{"formula": "F1 H2 K3", "sg": "P3̄m1", "xc": "r2SCAN0", "calculated direct gap Eg,dir [eV]": 6.126}
{"formula": "In1 Se2 Tl1", "sg": "R3̄m", "case": "temperature: 600, bands: hse06, carriers: electrons, doping: 19", "xc": "phonons at Γ and the response to a field (r2SCAN+rVV10)", "low-frequency dielectric constant used as input to AMSET": 34.9, "effective polar phonon energy [meV]": 18}
{"formula": "Al1 Ga7 Sb8", "sg": "F4̄3m", "case": "vanadium-for-Ga substitution, Wyckoff site 24g, x = 0.0, y = 0.25, z = 0.25", "xc": "hybrid DFT (HSE06)", "spectral width of the emission at room temperature (h⁺ capture, initial q = -1) [eV]": 0.19}
{"formula": "Ca2Pt3InGe4", "sg": "P-4m2", "xc": "DFT (r2SCAN)", "interband imaginary permittivity ε″ at 3 eV": 11, "interband imaginary permittivity ε″ at 5 eV": 7.0}
{"formula": "(0 0 1) B1 C7 Li1 surface", "sg": "Pnma", "xc": "DFT (r2SCAN)", "surface energy σ [J/m^2]": 0.28}
{"formula": "Bi3 Sb1 Te6", "sg": "R3̄m", "xc": "rev-vdW-DF2", "volume [Å³ per atom]": 34.2}
{"formula": "Co3 Ni1", "sg": "Imm2", "xc": "DFT (r2SCAN)", "ρ [g/cm3]": 9.20}
{"formula": "Cu1 W2", "sg": "P3̄m1", "xc": "EAM (force field)", "GH [GPa]": 96.65, "Young's modulus E in the Hill approximation [GPa]": 252.8, "elastic constant C11 [GPa]": 349.4, "elastic constant C12 [GPa]": 147.9, "elastic constant C13 [GPa]": 144.9, "elastic constant C33 [GPa]": 399.8}
{"formula": "BaAl2Cl8", "sg": "P2/c", "xc": "r2SCAN+rVV10", "elastic constant C11 [GPa]": 12.3, "elastic constant C12 [GPa]": 11.2, "elastic constant C13 [GPa]": 9.7, "elastic constant C22 [GPa]": 19.7, "elastic constant C23 [GPa]": 9.3, "elastic constant C33 [GPa]": 19.0}
{"formula": "amorphous Ge50Si20S30", "xc": "r2SCAN+rVV10", "remark": "a learned potential made the glass", "mass density [g/cm3]": 3.75}
{"formula": "Al2 Cu5 Zn1", "sg": "P4/mmm", "xc": "DFT (r2SCAN)", "Cu-3d N(EF) per eV per Cu atom": 0.076, "Zn-3d N(EF) per eV per Zn atom": 0.010, "Al-3p N(EF) per eV per Al atom": 0.36}
{"formula": "Pb6CdSe7", "sg": "I4/mmm", "case": "-0.5% biaxial strain in the (110) plane", "xc": "GFN1-xTB (tight binding)", "strain-induced change in total energy [meV per atom]": 0.882, "average in-plane stress (σxx + σyy)/2 (tensile > 0) [GPa]": -1.143}